Calculated properties

r2SCAN predicts that the (10-12) surface of Ti2GaN (P63/mmc) has a surface formation energy of 2.1 J/m^2.
DD-RSH-CAM predicts that the point defect $\mathrm{P_{In}}$ in ZnInGaO$_{4}$ (indium gallium zinc oxide) (R3m, #160) (remark: further charges may be stable) has a (+2/+1) charge transition level above the VBM of 4.36 eV, a (+2/+1) charge transition level below the CBM of 0.11 eV, a (+1/0) charge transition level above the VBM of 4.44 eV and a (+1/0) charge transition level below the CBM of 0.03 eV.
r2SCAN gives Ru$_{2}$CrSn (Fm$\bar{3}$m, #225) a formation enthalpy of -0.1 eV per atom.
HISS predicts that a (001) film of Nb2Cu (about 9 Å thick, with V for the outermost Nb) has a DOS near E$_{F}$ (about ±0.2 eV) of 0.371 states/eV per atom, a spin polarisation near the Fermi level of -20.72 % and a highest spin moment of any atom of 2.463 μ_B.
LDA predicts that Pd$_{4}$AuBi (C2/m, #12) has a B$_{0}$ of 182 GPa.
r2SCAN+rVV10 gives RbK₂Ag₃Bi₂ (R3̄m) an electron occupation of the 4p subshell per rubidium atom of 6.0, an occupied Rb 4p band center relative to the valence band maximum of -11.81 eV, an electron occupation of the 3p subshell per potassium atom of 6.0, an occupied K 3p band center relative to the valence band maximum of -14.41 eV, an electron occupation of the 4d subshell per silver atom of 9.9 and an occupied Ag 4d band center relative to the valence band maximum of -3.96 eV.
r2SCAN predicts that ZrCu$_{2}$Zn (F$\bar{4}$3m, #216) has a CIELAB lightness L* of 70, a CIELAB red-green coordinate a* of 9, a b* of -4 and a CIELAB chroma C* of 10.
HSE06 with spin–orbit coupling gives positive charge carriers (holes) in tugtupite (Na$_{4}$BeAlSi$_{4}$O$_{12}$Cl) (remark: The holes are so heavy that they may hop rather than move in bands, which the calculation assumes) a Seebeck coefficient at 900 K and a carrier concentration of 1e+18 cm⁻³ of 839 μV K⁻¹, a Seebeck coefficient at 900 K and a carrier concentration of 1e+19 cm⁻³ of 641 μV K⁻¹, a Seebeck coefficient at 900 K and a carrier concentration of 1e+20 cm⁻³ of 442 μV K⁻¹ and a Seebeck coefficient at 900 K and a carrier concentration of 1e+21 cm⁻³ of 242 μV K⁻¹.